First-principles data

| crystal | space group | system | functional | remark | result |
|---|---|---|---|---|---|
| Cs2KGdAt6 | Fm-3m | - | r2SCAN+rVV10 | - | average Bader volume per Cs atom 49.1 Å^3; average Bader volume per K atom 20.2 Å^3; average Bader volume per Gd atom 18.6 Å^3; average Bader volume per At atom 64.3 Å^3 |
| TaZnGaAl | I-4m2 | - | r²SCAN | - | incompressibility 138 GPa |
| Zr2O(AsO4)2 | Cmce | absolute temperature 300 K | r²SCAN | - | phonon thermal conductivity in the a direction inside one 100 nm grain 2.8 W/(m·K); κ_L along b in a single 100 nm grain 2.9 W/(m·K); lattice thermal conductivity along the c axis within a single 100 nm grain 2.6 W/(m·K) |
| Nd2Si2O7 | P21/c | - | r2SCAN shifted to the HSE06 gap | - | long-wavelength index of refraction 1.81; high-frequency dielectric constant ε_∞ 3.28; RI at 589 nm 1.83; birefringence in the long-wavelength limit 0.027; birefringence at 589 nm 0.028; Abbe no. 60 |
| Ag4TeO5 | I4/m | - | r²SCAN | - | E above hull 18 meV/atom; cohesive energy per atom 3.33 eV/atom; mass density 7.72 g/cc; heat of formation with spin-orbit effects included -0.523 eV/atom |
| a-ZrO2 with a largely disordered Tl3Mg overlayer, with 7 interfacial O atoms per nm² | - | - | r2SCAN with HSE06 band edges | a learned potential made the glass; doubtful | φ_Bp 3.157 eV |
| Co5PdS8 | F-43m | - | r²SCAN | - | formation enthalpy -0.49 eV/atom |
| Zn2SnSe4 | I-4 | N(Se) defect | r2SCAN+rVV10 with HSE06 band edges | further charges may be stable | number of unpaired electrons (q = 0) 1; number of unpaired electrons (q = -1) 0.00 |